According to r2SCAN+U, SrBiMn2O6 in Cm has a site moments (Mn) of 3.12 μB.

According to r2SCAN, FeIr2Zn in C2/m has a site moments (Fe) of 3.22 μB and a site moments (Ir) of 0.34 μB.

According to r2SCAN, CaYMgZn in P4mm has a site moments (Y) of 0.14 μB and a site moments (Mg) of 0.04 μB.

At the r2SCAN level, NiPd3Cu2 in Cmmm shows a site moments (Ni) of 1.21 μB.